First-principles data

According to MACE-MPA-0 (machine-learned potential), Mo2W2Nb (Fmmm) has a unit cell volume of 327.0 Å³ and a number of atoms in the cell of 20. At the HISS level, CoK2F2Br2 (C2/m) shows a unit cell volume (14 atoms) of 322.2 Å³.